formula	symmetry	system	theory	result
RbCo2As2	I4/mmm	-	phonons alone in r2SCAN, at 300 K	electronic mean free path ℓ at room temperature calculated with r²SCAN 11.2 nm
Ti$_{13}$Nb$_{3}$	Amm2	-	r2SCAN meta-GGA	worst-axis resistivity scaling figure of merit ρ$_{0}$ × λ 12.6 ×10⁻¹⁶ Ω m²; spin polarization of the current 3 %
inverse spinel zinc orthostannate	Imma	F dopant on an O site, site 8h at 0 0.02 0.23	HSE06 hybrid DFT	transition level ε(+1/0) measured from the VBM 2.79 eV; transition level ε(+1/0) measured down from the CBM 0.03 eV
transjordanite (dinickel phosphide)	-	-	r2SCAN meta-GGA	Ni RMS displacement per axis at 298 K 0.094 Å; P RMS displacement per axis at 298 K 0.074 Å
lithium yttrium borohydride	P$\bar{4}$2m	electrons in the conduction band	HSE06 with spin–orbit coupling	thermoelectric power (TEP) at 600 K with doping of 1e+18 per cubic centimetre -737 uV/K; thermoelectric power (TEP) at 600 K with doping of 1e+19 per cubic centimetre -539 uV/K; thermoelectric power (TEP) at 600 K with doping of 1e+20 per cubic centimetre -341 uV/K; thermoelectric power (TEP) at 600 K with doping of 1e+21 per cubic centimetre -147 uV/K
La$_{11}$Rh$_{4}$In$_{9}$	Cmmm	-	r2SCAN meta-GGA	average Bader volume of La 24.6 Å^3; average Bader volume of Rh 25.5 Å^3; average Bader volume of In 32.8 Å^3
SrRh2Ga2	I4/mmm	-	DFT-LDA	N(E) within ~0.2 eV of E$_{F}$ 0.325 states/eV per atom
P63/mmc Ta2AlC(0001) on Fm-3m TiC(100)	-	-	r2SCAN+rVV10	work of separation W$_{sep}$ 4.46 J/m^2; minimum distance across the interface d$_{min}$ 2.21 Å; contact potential difference 0.539 eV